First-principles data

compound & space group & case & functional & result & measured \\
\hline
Ba$_2$MgSbAs & Cmc2$_1$, #36 & - & r2SCAN+rVV10 and r2SCAN & largest squared electromechanical coupling factor for thickness-shear vibration 18.0 %; largest thin-film piezoelectric coefficient e$_{31}$,f 1.01 C/m2; maximum energy harvesting figure of merit 6.6 GPa & - \\
LaRh$_2$Al$_3$ & Cmcm, #63 & - & r²SCAN & unscreened free-electron (Drude) plasma energy 3.79 eV; smallest principal Drude plasma energy ħω_p 3.60 eV; energy of the lowest-lying plasmon 14.70 eV; localised surface plasmon Q factor (−ε$_1$/ε$_2$) for 633 nm light 0.34; opaque-surface solar absorptance α$_{sol}$ 42 %; daylight transmittance of a 10 nm film 33 % & - \\
SmZn$_2$Al$_2$ & I4/mmm, #139 & - & r²SCAN & interband ε$_2$ at 3 eV 17; interband ε$_2$ at 5 eV 7.1 & - \\
Mg$_3$Zn$_8$AlTe$_{12}$ & P1, #1 & - & HSEsol & calculated band gap including spin-orbit coupling 1.14 eV; crystallographic density D$_x$ 5.08 g cm⁻³; formation energy ΔE$_{cp}$ relative to the most competing phases 56 meV per atom & - \\
K$_4$BeAs$_2$ & R-3m, #166 & - & r2SCAN+rVV10 & B/G 2.27; longitudinal elastic wave velocity (v$_l$) 3.62 km/s; v$_t$ 1.91 km/s; Debye velocity 2.13 km/s; T$_D$ 197 K; minimum lattice thermal conductivity κ$_{min}$ 0.40 W/mK & - \\
TmCd$_3$ & Pm-3m, #221 & - & HISS & density of states within about 0.2 eV of the Fermi energy 0.436 states/eV per atom; near-E$_F$ spin polarization 4.11 %; highest spin moment of any atom 1.040 Bohr magnetons & - \\
C$_{10}$H$_{15}$AuClOP & P-1, #2 & - & r2SCAN+rVV10 & Cl-site V$_{zz}$ 12.5 ×10²¹ V/m²; EFG asymmetry parameter η at the Cl site 0.45; Cl quadrupolar coupling constant C$_Q$ (absolute value) 24.6 MHz; highest zero-field quadrupole resonance frequency of the Cl nuclei 12.7 MHz & - \\
BaAuScTe3 & P21/m & (100) surface, ending in Au over Te & r2SCAN+rVV10 & surface energy 0.57 J m-2 & - \\
CsLaTa2O7 & P4/mmm & - & r²SCAN & effective mass of holes in the a–b plane 2.1 m_e; m*$_h$,∥c 25 m_e & - \\
lithium (100) on MgCu$_2$ (100), coincidence cell 4 & - & - & r2SCAN+rVV10 & W$_{sep}$ 1.91 J m-2; shortest interfacial contact distance 2.45 Å; ΔΦ (Li relative to MgCu$_2$) -1.24 eV & - \\
Zn$_4$SiGeO$_8$ & F-43m, #216 & - & PBEsol & atomic volume 10.0 A^3/atom & - \\
SrTl (110) on copper tantalum selenide (110) & - & - & r2SCAN+rVV10 & shortest interfacial contact distance 2.63 Å; interfacial dipole -0.22 eV & - \\
NbMoCN & R3m, #160 & pressure: 5 GPa & optB86b-vdW & atomic volume 10.7 A^3/atom & - \\
Ta4Mn3Fe & Pmmm & - & r²SCAN & interband ε$_2$ at 0.5 eV 22; interband ε$_2$ at 0.75 eV 18; interband ε$_2$ at 1 eV 16; interband ε$_2$ at 1.25 eV 21; interband ε$_2$ at 1.5 eV 28; interband ε$_2$ at 2 eV 33 & - \\
YAgTeS & R-3m, #166 & - & r2SCAN+rVV10 & S-site V$_{zz}$ -1.17 ×10²¹ V/m²; EFG asymmetry parameter η at the S site 0.00; S quadrupolar coupling constant C$_Q$ (absolute value) 1.96 MHz; highest zero-field quadrupole resonance frequency of the S nuclei 0.978 MHz & - \\
Li$_2$GeTeO$_6$ & R3, #146 & - & r2SCAN shifted to the HSE06 gap & long-wavelength refractive index 1.81; high-frequency relative permittivity 3.28; n(589 nm) 1.83; long-wavelength birefringence 0.066; Δn(589 nm) 0.070; Abbe coefficient 50 & - \\
HgAs$_2$S$_4$ & C2/m, #12 & - & r2SCAN+rVV10 & electron effective mass m* 0.41 m_e & - \\
PdS & P4$_2$/mmc, #131 & - & r²SCAN & shear elastic modulus 21.2 GPa; Young's modulus 59.7 GPa; transverse contraction ratio 0.41; crystallographic density D$_x$ 6.10 g cm⁻³; modulus of hydrostatic compression 103 GPa; Ranganathan–Ostoja-Starzewski anisotropy index 4.4 & PdS (P42/m): density 6.7 g/cm³ (300 K) \\
Ca$_3$Sn$_2$PbTe$_6$ & C2/m, #12 & - & r²SCAN & atomic volume 33.0 A^3/atom & - \\
La$_3$N$_2$ & P-3m1, #164 & - & r2SCAN+rVV10 & atomic volume 23.0 A^3/atom & - \\
Cu$_2$HgSiTe$_3$Se & Cm, #8 & Hg vacancy (V$_{\mathrm{Hg}}$), under the most favorable growth conditions for the defect & r2SCAN+rVV10 with HSE06 band edges & formation energy with the Fermi level at midgap 0.68 eV & - \\
CsCuThTe$_3$ (130) surface & Cmcm, #63 & - & r2SCAN+rVV10 & surface energy 0.42 J m-2 & - \\
La$_3$Th & Pm-3m, #221 & - & r²SCAN & crystallographic density D$_x$ 7.69 g cm⁻³; formation energy ΔE$_{cp}$ relative to the most competing phases 60 meV per atom; atomization energy per atom 4.38 eV atom⁻¹; DOS at the Fermi level 1.89 per eV per atom & - \\
Ba$_2$ZrTiN$_4$ & P4mm, #99 & 600 K & r²SCAN & κ$_L$,a 3.5 W/mK; LTC along the b-axis 3.5 W/mK; κ$_{ph}$ ∥ c 2.4 W/mK & - \\